Calculations on ErNi2B2 (space group C2/c) with r2SCAN (remark: metallic, and in good metals electrons carry most of the heat) yield a bulk over shear modulus of 2.38, a longitudinal sound speed of 5.65 km/s, a transverse sound speed of 2.93 km/s, a mean sound speed of 3.28 km/s, a Debye temperature of 430 K and a minimum lattice thermal conductivity of 1.2 W/(m K).